Computed values

DFT-PBEsol run on HfZr6Ti5Fe2Se4 (Cm, no. 8) finished: cell volume V = 620.3 Å³, number of formula units Z = 2, volume per atom = 17.23 Å³
DFT-PBEsol run on B20 manganese monosilicide finished: cell volume V (Z = 4) = 90.13 Å³